Computed values

Q: What does r2SCAN+U fit to orders, Monte Carlo give for AgFe2OF5 (Imm2)?
A: The T_N (fit to magnetic configurations) is 440 K.

Task: estimate the PBE+U result for Cr2VO5 (P-1).
Answer: formation enthalpy -2.37 eV per atom